Cd2PtPuO6 in C2/m
functional: r2SCAN shifted to the HSE06 gap
b-axis refractive index at 589 nm: 2.24
principal refractive index at 589 nm (27° from a): 2.41
index of refraction at 589 nm for light polarized 50° from the c-axis: 2.83

La2Au3Sn6 in I4mm, 119Sn Mössbauer spectroscopy
functional: DFT-r2SCAN
mean IS (vs. CaSnO3 or SnO2): 2.14 mm/s

Ti3InH in Pm-3m
functional: DFT-r2SCAN
shear modulus of elasticity: 56 GPa
Young's modulus E: 143 GPa

C8H14AgNO5S in P-1
functional: r2SCAN+rVV10
formation energy per atom: -0.45 eV per atom

CsCl-type BaTe
functional: r2SCAN+rVV10
ΔE_hull: 140 meV/atom
E_coh per atom: 4.34 eV per atom
density: 5.89 g/cm^3
energy of formation including the spin-orbit interaction: -1.967 eV per atom
measured: BaTe (Fm-3m): cohesive energy 707 kJ/mol, or 3.66 eV per atom (heats of formation), density 5.13 g/cm³ (298 K), formation enthalpy -269.6 kJ/mol, or -1.397 eV/atom

SrSnI4 in C2/m
functional: r2SCAN+rVV10
ΔE_hull: 10 meV/atom
E_coh per atom: 3.09 eV per atom
density: 4.59 g/cm^3
energy of formation including the spin-orbit interaction: -1.204 eV per atom

I-Cu2MoS4
functional: DFT-r2SCAN
r2SCAN electronic dielectric constant: 6.88

TaVO5 in P21/c, Vac(Ta) center, crystallographic site 4e, x/a = 0.44, y/b = 0.75, z/c = 0.8
functional: DFT-HSE06
remark: further charges may be stable
(+3/-1) CTL above the VBM: 1.46 eV
(+3/-1) CTL below the CBM: 2.14 eV
(-1/-5) CTL above the VBM: 2.47 eV
(-1/-5) CTL below the CBM: 1.14 eV

CrVO3 in R-3
functional: r2SCAN+U
stiffness matrix element C15: -8.2 GPa

H2TeCl6 in C2/c
functional: r2SCAN + spin-orbit coupling
spin splitting ΔE_VB: 0.00 meV
VB spin-splitting coefficient α: 0.00 eV Å
conduction band spin-splitting energy: 0.00 meV
conduction band spin splitting parameter α_c: 0.00 eV Å

Ag2TeBr6 in R-3
functional: RS-DDH
calculated E_g: 2.98 eV

Sr2ZrF8 in I-42m
functional: DFT-r2SCAN
V/N: 15.6 A^3/atom